- Mg3ZnO4 (Pm-3m): PET-MAD-S 1.6+D3(BJ) (machine-learned potential) unit cell volume (8 atoms) 74.00 Å³
- CuInSSe (I212121): vdW-DF3-opt2 unit cell volume 366.2 Å³, number of formula units Z 4
- orthorhombic Nb2GeSe (Imm2, no. 44): PBE unit cell volume (Z = 2) 142.4 Å³, volume per atom 17.80 Å³
- rock-salt yttrium monoarsenide: vdW-DF2 unit cell volume (Z = 4) 211.7 Å³
- trigonal Pb2CdSSe2 (P-3m1, no. 164): LDA unit cell volume (6 atoms) 146.9 Å³
- AlInGaAs3 (Cc): PBEsol unit cell volume (Z = 4) 585.5 Å³, volume per atom 24.39 Å³
- orthorhombic Hf2NbCN2 (Imm2, no. 44): r2SCAN unit cell volume (12 atoms) 139.2 Å³, volume per atom 11.60 Å³
- tetragonal SrSe2 (I4/mcm, no. 140): r2SCAN unit cell volume 334.1 Å³, number of formula units Z 4
- Zr3NiAuCuAl3 (P-6): PBEsol unit cell volume (Z = 1) 149.9 Å³
- CsBiS2 (R3m): r2SCAN unit cell volume (hexagonal axes) 369.5 Å³, number of formula units Z 3, volume per atom 30.79 Å³
- Pb4SnSe3Te2 (Cm): GFN1-xTB (tight binding) unit cell volume (20 atoms) 535.1 Å³
- orthorhombic Ti3W (Cmcm, no. 63): PET-OMat-S (machine-learned potential) unit cell volume (16 atoms) 266.1 Å³
- rhombohedral magnesium metastannate (R3c, no. 161): r²SCAN+rVV10 unit cell volume (hexagonal axes, 30 atoms) 331.2 Å³
- orthorhombic PbC4N6 (Pnma, no. 62): r2SCAN unit cell volume 653.0 Å³, number of formula units Z 4
- trigonal Na2NiO2 (P-3m1, no. 164): vdW-DF unit cell volume 73.99 Å³, number of atoms in the cell 5
- trigonal Ta2MoSe2S4 (P3m1, no. 156): r²SCAN+rVV10 unit cell volume (9 atoms) 184.9 Å³, volume per atom 20.54 Å³
- LiAlGeS4 (I-4): r2SCAN unit cell volume (14 atoms) 300.7 Å³
- tetragonal Ag2MgSiTe4 (I-4, no. 82): r²SCAN+rVV10 unit cell volume 492.8 Å³, number of atoms in the cell 16
- KC (Immm): WC unit cell volume 206.2 Å³, number of formula units Z 4
- monoclinic SnSi5Ge6 (Pm, no. 6): GFN1-xTB (tight binding) unit cell volume 285.5 Å³, number of formula units Z 1
- orthorhombic Pt5Pd (Cmmm, no. 65): r2SCAN unit cell volume 182.4 Å³, number of formula units Z 2, volume per atom 15.20 Å³
- cubic Er3Cu3Sb4 (I-43d, no. 220): r2SCAN unit cell volume 855.6 Å³, number of atoms in the cell 40
- orthorhombic ordered CsSnBr2.5I0.5 (Amm2, no. 38): PBEsol unit cell volume (20 atoms) 784.5 Å³
- orthorhombic tantalum(V) oxide (Cmmm, no. 65): vdW-DF-cx unit cell volume (14 atoms) 194.0 Å³
- rhombohedral gallium monophosphide (R-3m, no. 166): PBE unit cell volume (hexagonal axes, Z = 6) 252.2 Å³, volume per atom 21.02 Å³
- SiSn (Cc): GFN1-xTB (tight binding) unit cell volume (24 atoms) 619.2 Å³
- orthorhombic Mn3Fe2O8 (Pmn2_1, no. 31): r²SCAN+U unit cell volume 270.4 Å³, number of formula units Z 2, volume per atom 10.40 Å³
- tetragonal CdIn5 (P4/mmm, no. 123): vdW-DF3-opt2 unit cell volume (6 atoms) 154.5 Å³, volume per atom 25.76 Å³
- LuAg3Br6 (P21/c): r²SCAN+rVV10 unit cell volume 525.2 Å³, number of atoms in the cell 20, volume per atom 26.26 Å³
- trigonal InB2N2Sb (P3m1, no. 156): rev-vdW-DF2 unit cell volume (Z = 1) 73.20 Å³, volume per atom 12.20 Å³
- orthorhombic ordered ZrSn0.5Ge0.5O4 (Cmm2, no. 35): PBEsol unit cell volume 282.4 Å³, number of atoms in the cell 24, volume per atom 11.77 Å³
- orthorhombic Nd3Ni2Sn7 (Cmmm, no. 65): r2SCAN unit cell volume (24 atoms) 577.0 Å³